Computed values

r2SCAN run on TmYO2(OH)2 (Pm) finished: electron effective mass m* = 0.50 m₀
PBEsol run on Cu3RbSSe (No. 156) finished: electron effective mass m* = 0.43 m₀